DFT results

Formula, Space group, Theory, Unit-cell volume [Å³], Number of atoms in the cell
Ba4Pd5Rh3Cd4, Cm, PET-OMat-S (machine-learned potential), 846.7, 32